Calculated properties

K₂MnI₆ (potassium manganese iodide) (P2₁/c) was studied in r2SCAN+rVV10, where its mass per unit volume equals 4.44 g/cm3 and its atomization energy per atom equals 2.55 eV/atom.

Cs₄SnF₆ (cesium tin fluoride) (Cm) was studied in rVV10, where its mass per unit volume equals 4.66 g/cm3.

Within r2SCAN+rVV10, BaSrI₃ (barium strontium iodide) (Cm) is found to have a mass per unit volume of 4.81 g/cm3 and an atomization energy per atom of 3.52 eV/atom.

Y3Rh2B14 (P2/m) was studied in r2SCAN, where its mass per unit volume equals 5.42 g/cm3, its ΔE vs. competing phases equals 61 meV atom⁻¹, its atomization energy per atom equals 6.34 eV/atom and its density of states at the Fermi energy equals 0.17 per eV per atom.

Within r2SCAN, Re₃S₂Br₅ (R3) is found to have a mass per unit volume of 5.33 g/cm3, a ΔE vs. competing phases of 12 meV atom⁻¹ and an atomization energy per atom of 4.11 eV/atom.

Within r2SCAN, Tl8Se7 (Fm-3m) is found to have a mass per unit volume of 8.22 g/cm3, an atomization energy per atom of 2.60 eV/atom and a density of states at the Fermi energy of 0.558 per eV per atom.

Within PBEsol, Pt4SiH2 (P4/mmm) is found to have a mass per unit volume of 14.34 g/cm3 and a density of states at the Fermi energy of 0.34 per eV per atom.

Within r2SCAN, the Ca-Pd-Pt-Au compound Ca₄Pd₂Pt₃Au₃ (C2/m) is found to have a mass per unit volume of 10.98 g/cm3, a ΔE vs. competing phases of 14 meV atom⁻¹, an atomization energy per atom of 4.50 eV/atom and a density of states at the Fermi energy of 0.37 per eV per atom.

TmCo3B2 (P6/mmm) was studied in r2SCAN, where its mass per unit volume equals 9.69 g/cm3, its ΔE vs. competing phases equals 10 meV atom⁻¹ and its density of states at the Fermi energy equals 0.34 per eV per atom.

Li₃CdO (lithium cadmium oxide) (R3m) was studied in r2SCAN, where its mass per unit volume equals 3.64 g/cm3, its ΔE vs. competing phases equals 190 meV atom⁻¹, its atomization energy per atom equals 2.83 eV/atom and its density of states at the Fermi energy equals 0.17 per eV per atom.

LiNi₃NbO₆ (lithium nickel niobium oxide) (C2) was studied in r2SCAN+U, where its mass per unit volume equals 5.66 g/cm3 and its ΔE vs. competing phases equals 78 meV atom⁻¹.

Within r2SCAN+rVV10, Na4CuAuAs2 (C2/m) is found to have a mass per unit volume of 4.96 g/cm3, a ΔE vs. competing phases of -11 meV atom⁻¹ and an atomization energy per atom of 2.84 eV/atom.